{"compound": "rhombohedral Mn₂O₈V₃", "space_group": "R3̄", "method": "DFT-r2SCAN", "volume [Å³/atom]": 11.3}
{"compound": "cubic RaSr₃", "space_group": "Pm3̄m", "method": "r2SCAN with the coupling to phonons", "Sommerfeld coefficient γ in r2SCAN [mJ/(mol K²)]": 10.38}
{"compound": "cubic I₈Li₆Ti", "space_group": "Fm3̄m", "method": "DFT-r2SCAN", "density [g/cm³]": 4.22, "energy above competing phases [meV/atom]": 23, "cohesive energy [eV/atom]": 2.89}
{"compound": "A15 trivanadium silicide", "system": "neutral Si_V, 32-atom supercell, Si-rich conditions", "method": "MACE-MPA-0 (machine-learned potential)", "formation energy [eV]": -0.32}